Computed values

Crystal, Symmetry, Theory, Result
Re2P5, P-1, r2SCAN, elastic stiffness C11 325 GPa; elastic stiffness C12 91.2 GPa; elastic stiffness C13 114 GPa; elastic stiffness C22 379 GPa; elastic stiffness C23 77.8 GPa; elastic stiffness C33 312 GPa
C5H5ClCuN2O3, C2/c, r2SCAN+rVV10, elastic stiffness C11 20.1 GPa; elastic stiffness C12 13.9 GPa; elastic stiffness C13 18.1 GPa; elastic stiffness C22 24.4 GPa; elastic stiffness C23 12.3 GPa; elastic stiffness C33 148 GPa
Sr4Sn2Bi5, P2/m, r2SCAN+rVV10, elastic stiffness C44 20.0 GPa; elastic stiffness C55 12.0 GPa; elastic stiffness C66 17.2 GPa; elastic stiffness C15 0.1 GPa; elastic stiffness C25 4.4 GPa; elastic stiffness C35 -5.0 GPa
Ag3FeF8, P1, r2SCAN+U, elastic stiffness C45 -1.3 GPa; elastic stiffness C46 2.0 GPa; elastic stiffness C56 0.0 GPa
NiAsTe4, P2/m, r2SCAN+rVV10, elastic stiffness C46 -3.1 GPa
Fe4Ni2GeSi, P-4m2, r2SCAN, elastic stiffness C11 344 GPa; elastic stiffness C12 81.8 GPa; elastic stiffness C13 170 GPa; elastic stiffness C33 254 GPa; elastic stiffness C44 132 GPa; elastic stiffness C66 45.5 GPa
La3Pt8Ge3, C2/m, r2SCAN, elastic stiffness C44 42.4 GPa; elastic stiffness C55 36.3 GPa; elastic stiffness C66 45.8 GPa; elastic stiffness C15 -22.8 GPa; elastic stiffness C25 0.4 GPa; elastic stiffness C35 -8.8 GPa
ordered ZnGa0.5Al1.5, C2/m, r2SCAN, elastic stiffness C11 117 GPa; elastic stiffness C12 73.2 GPa; elastic stiffness C13 64.2 GPa; elastic stiffness C22 114 GPa; elastic stiffness C23 70.9 GPa; elastic stiffness C33 113 GPa
Ti2BC, Cmcm, r2SCAN, elastic stiffness C11 442 GPa; elastic stiffness C12 143 GPa; elastic stiffness C13 106 GPa; elastic stiffness C22 409 GPa; elastic stiffness C23 96.2 GPa; elastic stiffness C33 492 GPa
Ba2SrMg, P4/mmm, r2SCAN, elastic stiffness C11 22.0 GPa; elastic stiffness C12 6.7 GPa; elastic stiffness C13 8.9 GPa; elastic stiffness C33 16.8 GPa; elastic stiffness C44 10.5 GPa; elastic stiffness C66 10.0 GPa
Mg4Rh7As6, Im-3m, r2SCAN, elastic stiffness C11 245 GPa; elastic stiffness C12 101 GPa; elastic stiffness C44 69.1 GPa
Fe3NiP4, Pm, r2SCAN, elastic stiffness C44 133 GPa; elastic stiffness C55 139 GPa; elastic stiffness C66 137 GPa; elastic stiffness C15 -2.7 GPa; elastic stiffness C25 -4.1 GPa; elastic stiffness C35 -0.9 GPa